Simulation summary

| compound | space group | experiment | theory | ε(0) |
|---|---|---|---|---|
| PbIn2CaI3Br3 | P1 | - | r2SCAN | 17.8 |
| BiMg2SbO6 | R-3 | - | r2SCAN | 25.8 |
| scheelite-type MoPbO4 | - | static permittivity 34 (in the basal plane, 297.5 K) | r2SCANh | 29.8 |
| elpasolite AlLiK2H6 | - | - | LDA | 8.5 |
| Al3As2P | Imm2 | - | PBEsol | 11.1 |
| BeLiVO4 | I-4 | - | r2SCAN | 7.4 |
| GaCa2GeN | P2_1/m | - | r2SCAN | 21.9 |
| anti-Ruddlesden–Popper Ca4As2O | - | - | r2SCAN | 23.2 |
| Bi2CaB4O10 | P-1 | - | r2SCAN | 15.1 |
| Cs2KRbS2 | P-4m2 | - | PBEsol | 7.2 |
| Bi2PrO4Cl | P4/mmm | - | r2SCAN | 32.4 |
| WNpO6 | P4/nmm | - | r2SCAN+U, with HSE06's ε∞ | 4.7 |
| FeKCl3 | Pnma | - | r2SCAN+U and HSE06 | 6.8 |
| Sn2GeSiO8 | Cmmm | - | PBEsol | 13.6 |
| MnBiS2Cl | Pnma | - | r2SCAN and PBEsol+U | 26.3 |
| InYSi2O7 | C2 | - | PBEsol | 9.2 |